DFT results

Calculations on a neutral H interstitial defect (H(i)) in MgGa12 (space group Im-3, #204) (26-atom supercell) with OFR2 yield a DOS near EF (about ±0.4 eV) of 0.370 states/eV per atom.

With MS-B86bl, we obtain for HfZr3C2 (space group P-3m1) a DOS near EF (about ±0.4 eV) of 0.752 states/eV per atom.